{"formula": "C₃₆H₃₈", "sg": "P-1", "xc": "r2SCAN+rVV10", "energy above hull [meV/atom]": 142, "cohesive energy [eV/atom]": 4.97, "density [g/cm³]": 1.26}
{"formula": "AlLaPAs", "sg": "P-4m2", "case": "cell parameters taken from InAlPAs", "xc": "DFT (PBEsol)", "density of states within about 0.2 eV of the Fermi level [states/eV per atom]": 0.160}
{"formula": "Gd3InO6", "sg": "Cmc21", "case": "155Gd Mössbauer spectrum", "xc": "r2SCAN meta-GGA", "mean isomer shift against a source in SmPd3 [mm/s]": 0.52}
{"formula": "ordered AgGaTe₁.₅Se₀.₅", "sg": "C2", "case": "electrons in the conduction band", "xc": "r2SCAN + spin-orbit coupling", "remark": "The undoped crystal's own electrons and holes change the coefficient by 10 μV/K or more up to 10¹⁸ per cm³ at 900 K, and the second set's often at heavier doping and lower temperature too. Those values hang on the gap, and on giving electrons and holes the same relaxation time. r2SCAN usually makes a gap too narrow. HSE06 gives these bands a gap of 1.11 eV", "highest power factor over relaxation time (with a coefficient of at least 100 microvolt per K, 600 K) [×10¹⁰ W/(m K² s)]": 3.0, "highest power factor over relaxation time (with a coefficient of at least 100 microvolt per K, 900 K) [×10¹⁰ W/(m K² s)]": 7.6}